DFT results

Compound & Space group & Functional & Result \\
\hline
rhombohedral MgCN2 & R-3m & GGA-PBEsol & cell volume V (hexagonal axes, 12 atoms) 129.9 Å³ \\
orthorhombic GaIn3P2As2 & Cmm2 & PET-OMat-S (machine-learned potential) & cell volume V 424.1 Å³; number of formula units Z 2; volume per atom 26.51 Å³ \\